Computed values

r²SCAN with HSE06 band edges run on potassium monouranate (#139), U interstitial, in the growth limit that most favours this defect (remark: further charges may be stable) finished: formation energy E_f of the defect with charge 0 for a Fermi level at the top of the valence band = 3.82 eV
r²SCAN with HSE06 band edges run on copper aluminium disulphide (#115), Ni substitutional on Cu, in the growth limit that most favours this defect finished: formation energy E_f of the defect with charge +1 for a Fermi level at the top of the valence band = -0.44 eV, formation energy E_f of the defect with charge 0 for a Fermi level at the top of the valence band = 0.38 eV, formation energy E_f of the defect with charge -1 for a Fermi level at the top of the valence band = 2.52 eV
r²SCAN with HSE06 band edges run on Cs2PtC2 (P-3m1), P on C's site, in the growth that favours it most finished: formation energy E_f of the defect with charge +1 for a Fermi level at the top of the valence band = 1.18 eV, formation energy E_f of the defect with charge 0 for a Fermi level at the top of the valence band = 2.27 eV, formation energy E_f of the defect with charge -1 for a Fermi level at the top of the valence band = 4.02 eV
r²SCAN with HSE06 band edges run on AuGaS2 (Cc), S vacancy, site 4a at 0.26 0.17 0.77, in the growth that favours it most (remark: further charges may be stable) finished: formation energy E_f of the defect with charge +2 for a Fermi level at the top of the valence band = 1.62 eV, formation energy E_f of the defect with charge 0 for a Fermi level at the top of the valence band = 1.44 eV, formation energy E_f of the defect with charge -1 for a Fermi level at the top of the valence band = 2.92 eV, formation energy E_f of the defect with charge -2 for a Fermi level at the top of the valence band = 5.09 eV, formation energy E_f of the defect with charge -3 for a Fermi level at the top of the valence band = 7.66 eV
r²SCAN with HSE06 band edges run on Y3CuGeSe7 (#173), Mg substitutional on Cu, in the growth limit that most favours this defect finished: formation energy E_f of the defect with charge +1 for a Fermi level at the top of the valence band = -0.29 eV, formation energy E_f of the defect with charge 0 for a Fermi level at the top of the valence band = 1.75 eV
r²SCAN with HSE06 band edges run on strontium thiocyanate (#15), N interstitial, reservoirs: phases into which the host would decompose finished: formation energy E_f of the defect with charge +3 for a Fermi level at the top of the valence band = 3.18 eV, formation energy E_f of the defect with charge +2 for a Fermi level at the top of the valence band = 2.45 eV, formation energy E_f of the defect with charge +1 for a Fermi level at the top of the valence band = 2.26 eV, formation energy E_f of the defect with charge -2 for a Fermi level at the top of the valence band = 8.74 eV
r²SCAN with HSE06 band edges run on tetragonal lanthanum oxide fluoride, S substitutional on F, in the growth limit that most favours this defect finished: formation energy E_f of the defect with charge 0 for a Fermi level at the top of the valence band = 2.65 eV, formation energy E_f of the defect with charge -1 for a Fermi level at the top of the valence band = 4.32 eV
r²SCAN with HSE06 band edges run on Zn2TeS (Cm), Pm on Zn's site, site 2a at 0.74 0 0.2, in the growth that favours it most finished: formation energy E_f of the defect with charge +1 for a Fermi level at the top of the valence band = 0.10 eV, formation energy E_f of the defect with charge 0 for a Fermi level at the top of the valence band = 2.18 eV, formation energy E_f of the defect with charge -1 for a Fermi level at the top of the valence band = 4.35 eV
r²SCAN with HSE06 band edges run on divanadium pentoxide (#9), Cl substitutional on O, Wyckoff position 4a at (0.52, 0.16, 0.02), chemical potentials most favourable to the defect finished: formation energy E_f of the defect with charge +1 for a Fermi level at the top of the valence band = -1.02 eV, formation energy E_f of the defect with charge 0 for a Fermi level at the top of the valence band = 1.07 eV
r²SCAN with HSE06 band edges run on AlAsO4 (P3121), F on O's site, site 6c at 0.11 0.7 0.28, in the growth that favours it most finished: formation energy E_f of the defect with charge +1 for a Fermi level at the top of the valence band = -1.43 eV, formation energy E_f of the defect with charge 0 for a Fermi level at the top of the valence band = 2.01 eV, formation energy E_f of the defect with charge -1 for a Fermi level at the top of the valence band = 5.79 eV
r²SCAN with HSE06 band edges run on RhSbSe (P213), P on Se's site, in the growth that favours it most finished: formation energy E_f of the defect with charge 0 for a Fermi level at the top of the valence band = 1.24 eV, formation energy E_f of the defect with charge -1 for a Fermi level at the top of the valence band = 1.25 eV
r²SCAN with HSE06 band edges run on AgInS2 (Pna21), interstitial In, in the growth that favours it most (remark: further charges may be stable) finished: formation energy E_f of the defect with charge +1 for a Fermi level at the top of the valence band = 1.24 eV, formation energy E_f of the defect with charge 0 for a Fermi level at the top of the valence band = 2.82 eV
r²SCAN with HSE06 band edges run on cristobalite-type boron arsenate, B-site vacancy, in the growth limit that most favours this defect (remark: further charges may be stable) finished: formation energy E_f of the defect with charge +3 for a Fermi level at the top of the valence band = 3.43 eV, formation energy E_f of the defect with charge +2 for a Fermi level at the top of the valence band = 3.08 eV, formation energy E_f of the defect with charge +1 for a Fermi level at the top of the valence band = 3.49 eV, formation energy E_f of the defect with charge 0 for a Fermi level at the top of the valence band = 5.83 eV, formation energy E_f of the defect with charge -1 for a Fermi level at the top of the valence band = 9.02 eV, formation energy E_f of the defect with charge -2 for a Fermi level at the top of the valence band = 12.31 eV
r²SCAN with HSE06 band edges run on CuGa2AsS2 (#119), Cu-site vacancy, in the growth limit that most favours this defect finished: formation energy E_f of the defect with charge 0 for a Fermi level at the top of the valence band = 0.82 eV, formation energy E_f of the defect with charge -1 for a Fermi level at the top of the valence band = 0.90 eV
r²SCAN with HSE06 band edges run on MgSb2O4 (#135), Sn substitutional on Sb, in the growth limit that most favours this defect (remark: further charges may be stable) finished: formation energy E_f of the defect with charge 0 for a Fermi level at the top of the valence band = 1.41 eV, formation energy E_f of the defect with charge -1 for a Fermi level at the top of the valence band = 2.99 eV
r²SCAN with HSE06 band edges run on wolframite InTaO4 (P2/c), interstitial H, in the growth that favours it most finished: formation energy E_f of the defect with charge +1 for a Fermi level at the top of the valence band = -2.34 eV, formation energy E_f of the defect with charge 0 for a Fermi level at the top of the valence band = 2.23 eV, formation energy E_f of the defect with charge -1 for a Fermi level at the top of the valence band = 7.19 eV
r²SCAN with HSE06 band edges run on ZnGaON (#29), interstitial H atom, in the growth limit that most favours this defect finished: formation energy E_f of the defect with charge +1 for a Fermi level at the top of the valence band = -0.26 eV, formation energy E_f of the defect with charge 0 for a Fermi level at the top of the valence band = 2.39 eV, formation energy E_f of the defect with charge -1 for a Fermi level at the top of the valence band = 5.17 eV
r²SCAN with HSE06 band edges run on Al7BN8 (#8), P substitutional on Al, 4b site (0.26, 0.25, 0.51), under growth conditions most favorable to the defect (remark: further charges may be stable) finished: formation energy E_f of the defect with charge +2 for a Fermi level at the top of the valence band = -5.38 eV, formation energy E_f of the defect with charge -2 for a Fermi level at the top of the valence band = 11.78 eV
r²SCAN with HSE06 band edges run on Cu2InBSe4 (I-4), Cu vacancy, site 2c at 0 0.5 0.25, in the growth that favours it most finished: formation energy E_f of the defect with charge 0 for a Fermi level at the top of the valence band = 0.36 eV, formation energy E_f of the defect with charge -1 for a Fermi level at the top of the valence band = 0.45 eV
r²SCAN+rVV10 with HSE06 band edges run on La4N2Se3 (#15), La interstitial, in the growth limit that most favours this defect (remark: further charges may be stable) finished: formation energy E_f of the defect with charge +3 for a Fermi level at the top of the valence band = -2.71 eV, formation energy E_f of the defect with charge +2 for a Fermi level at the top of the valence band = -0.83 eV, formation energy E_f of the defect with charge +1 for a Fermi level at the top of the valence band = 1.51 eV, formation energy E_f of the defect with charge 0 for a Fermi level at the top of the valence band = 3.71 eV, formation energy E_f of the defect with charge -2 for a Fermi level at the top of the valence band = 8.95 eV
r²SCAN with HSE06 band edges run on wurtzite gallium mononitride (#186), Ga-site vacancy, in the growth limit that most favours this defect finished: formation energy E_f of the defect with charge +3 for a Fermi level at the top of the valence band = 5.22 eV, formation energy E_f of the defect with charge +2 for a Fermi level at the top of the valence band = 6.02 eV, formation energy E_f of the defect with charge 0 for a Fermi level at the top of the valence band = 7.17 eV, formation energy E_f of the defect with charge -1 for a Fermi level at the top of the valence band = 8.70 eV, formation energy E_f of the defect with charge -2 for a Fermi level at the top of the valence band = 10.58 eV, formation energy E_f of the defect with charge -3 for a Fermi level at the top of the valence band = 12.93 eV
r²SCAN with HSE06 band edges run on Y4Ti3GeO14 (#166), Ge-site vacancy, in the growth limit that most favours this defect finished: formation energy E_f of the defect with charge +1 for a Fermi level at the top of the valence band = 4.39 eV, formation energy E_f of the defect with charge 0 for a Fermi level at the top of the valence band = 6.01 eV, formation energy E_f of the defect with charge -1 for a Fermi level at the top of the valence band = 7.71 eV, formation energy E_f of the defect with charge -2 for a Fermi level at the top of the valence band = 9.79 eV, formation energy E_f of the defect with charge -3 for a Fermi level at the top of the valence band = 11.60 eV
r²SCAN with HSE06 band edges run on AgZn2InS4 (#121), In-site vacancy, in the growth limit that most favours this defect (remark: further charges may be stable) finished: formation energy E_f of the defect with charge -3 for a Fermi level at the top of the valence band = 6.74 eV
r²SCAN+rVV10 with HSE06 band edges run on Cd3ZnSe4 (#215), Al substitutional on Zn, in the growth limit that most favours this defect finished: formation energy E_f of the defect with charge +1 for a Fermi level at the top of the valence band = -1.45 eV, formation energy E_f of the defect with charge 0 for a Fermi level at the top of the valence band = 0.23 eV
r²SCAN with HSE06 band edges run on Al2Ge2O7 (#15), Al-site vacancy, in the growth limit that most favours this defect (remark: further charges may be stable) finished: formation energy E_f of the defect with charge +3 for a Fermi level at the top of the valence band = 3.64 eV, formation energy E_f of the defect with charge +2 for a Fermi level at the top of the valence band = 3.52 eV, formation energy E_f of the defect with charge +1 for a Fermi level at the top of the valence band = 4.72 eV, formation energy E_f of the defect with charge 0 for a Fermi level at the top of the valence band = 7.10 eV, formation energy E_f of the defect with charge -1 for a Fermi level at the top of the valence band = 8.70 eV, formation energy E_f of the defect with charge -2 for a Fermi level at the top of the valence band = 10.96 eV
r²SCAN with HSE06 band edges run on bixbyite diindium trioxide, Sn substitutional on In, Wyckoff position 8a at (0, 0, 0), chemical potentials most favourable to the defect (remark: further charges may be stable; Its formation energy is below zero at every Fermi level, so either the crystal takes up this defect in bulk, or a competing phase that would limit it isn't listed) finished: formation energy E_f of the defect with charge +1 for a Fermi level at the top of the valence band = -3.06 eV, formation energy E_f of the defect with charge 0 for a Fermi level at the top of the valence band = -0.49 eV
r²SCAN+rVV10 with HSE06 band edges run on MgGa2SnAs4 (#121), Sn-site vacancy, in the growth limit that most favours this defect (remark: further charges may be stable) finished: formation energy E_f of the defect with charge -4 for a Fermi level at the top of the valence band = 7.63 eV
r²SCAN+rVV10 with HSE06 band edges run on Cd3BeTe4 (I-42m), Li on Be's site, in the growth that favours it most finished: formation energy E_f of the defect with charge 0 for a Fermi level at the top of the valence band = 0.94 eV, formation energy E_f of the defect with charge -1 for a Fermi level at the top of the valence band = 1.06 eV
r²SCAN with HSE06 band edges run on parawollastonite (monocalcium silicate), Si interstitial, in the growth limit that most favours this defect finished: formation energy E_f of the defect with charge -2 for a Fermi level at the top of the valence band = 15.75 eV
r²SCAN+rVV10 with HSE06 band edges run on Sr4Se3S (R-3m), interstitial H, in the growth that favours it most finished: formation energy E_f of the defect with charge +1 for a Fermi level at the top of the valence band = 0.25 eV, formation energy E_f of the defect with charge 0 for a Fermi level at the top of the valence band = 2.52 eV, formation energy E_f of the defect with charge -1 for a Fermi level at the top of the valence band = 3.75 eV
r²SCAN with HSE06 band edges run on CuNbS3 (#62), Cu-site vacancy, in the growth limit that most favours this defect (remark: further charges may be stable) finished: formation energy E_f of the defect with charge +1 for a Fermi level at the top of the valence band = 1.25 eV, formation energy E_f of the defect with charge -1 for a Fermi level at the top of the valence band = 1.43 eV
r²SCAN+rVV10 with HSE06 band edges run on AgAlTeSe (#24), N substitutional on Se, in the growth limit that most favours this defect finished: formation energy E_f of the defect with charge 0 for a Fermi level at the top of the valence band = 3.24 eV, formation energy E_f of the defect with charge -1 for a Fermi level at the top of the valence band = 3.40 eV